DFT results

orthorhombic VMoTa2S8 (Pmm2) | PBEsol+DMFT | electronic heat capacity coefficient γ: 30.82 mJ/(mol K²)
monoclinic Cu4PtNiCo (C2/c) | PBEsol+DMFT | electronic heat capacity coefficient γ: 79.87 mJ/(mol K²)
cubic Ni7Ir (Fm-3m), uniaxial ε_[001] = +3%, ε⊥ = 0 | PBEsol+DMFT | electronic heat capacity coefficient γ: 88.48 mJ/(mol K²)
tetragonal Ru3V2Y (P4/mmm) | PBEsol+DMFT | electronic heat capacity coefficient γ: 15.846 mJ/(mol K²)
Ba2Ni2As2N (P-1) | PBEsol+DMFT | electronic heat capacity coefficient γ: 11.662 mJ/(mol K²)
tetragonal PdNi2Si2 (P4/mbm) | PBEsol+DMFT | electronic heat capacity coefficient γ: 2.045 mJ/(mol K²)
rhombohedral MoHf3C2N2 (R-3m) | PBEsol+DMFT | electronic heat capacity coefficient γ: 5.936 mJ/(mol K²)
tetragonal Ga4V2Sc (I4/mmm) | PBEsol+DMFT | electronic heat capacity coefficient γ: 11.207 mJ/(mol K²)
hexagonal Co3Y2Ge (P63/mmc) | PBEsol+DMFT | electronic heat capacity coefficient γ: 28.512 mJ/(mol K²)
CoAu2CuSn2 (Immm), +0.75% uniaxial strain along [100] | PBEsol+DMFT (remark: not the ground state) | electronic heat capacity coefficient γ: 17.724 mJ/(mol K²)
tetragonal PtCo2Nb (P4/mmm) | PBEsol+DMFT | electronic heat capacity coefficient γ: 17.516 mJ/(mol K²)
orthorhombic Al2Rh (Cmcm) | PBEsol+DMFT | electronic heat capacity coefficient γ: 2.010 mJ/(mol K²)